caesium tetrachloromercurate (Cs2HgCl4) [I4/mmm] / HSE06 under pressure (with r2SCAN's cells and pressures) / HSE06 band gap volume deformation potential: 4.31 eV / HSE06 volume deformation potential of the minimum direct band gap: 1.10 eV
Cu2CsI3 [Cmcm] / HSE06 under pressure (with r2SCAN's cells and pressures) / HSE06 band gap volume deformation potential: -0.56 eV / HSE06 volume deformation potential of the minimum direct band gap: -0.56 eV
Cs3OCl [R-3] / HSE06 under pressure (with r2SCAN's cells and pressures) / HSE06 band gap volume deformation potential: -3.83 eV / HSE06 volume deformation potential of the minimum direct band gap: -4.33 eV
Sb2Te2S [Pm] / HSE06 under pressure (with r2SCAN+rVV10's cells and pressures) / HSE06 band gap volume deformation potential: 3.76 eV / HSE06 volume deformation potential of the minimum direct band gap: 2.63 eV
Tl2SeCl6 [Fm-3m] / HSE06, on r2SCAN+rVV10's cells / HSE06 band gap volume deformation potential: 2.72 eV / rate of change of the HSE06 band gap with pressure: -113.3 meV per GPa